Simulation summary

At the r2SCAN+D4 level, LuSeH [P-6m2] shows a volume of the unit cell of 45.93 Å³ and a number of formula units Z of 1. At the HSE06 level, AgZn2O(BO3) [Pbca] shows a volume of the unit cell (64 atoms) of 866.6 Å³. According to r2SCAN+U, KCoVSiO6 [C2] has a volume of the unit cell of 497.6 Å³ and a number of formula units Z of 4. At the r2SCAN level, chalcopyrite AgGaS2 [I-42d] shows a volume of the unit cell of 344.3 Å³ and a number of formula units Z of 4.